Within r²SCAN+rVV10, rhombohedral ordered Cs0.375Rb0.125K0.5I [R-3m] is found to have an energy of formation of -1.71 eV per atom.
bcc indium was studied in r2SCAN, where its colour CIELAB (L*) equals 97, its colour CIELAB (a*) equals 0.00, its colour CIELAB (b*) equals 0.00 and its colour CIELAB (C*) equals 0.00.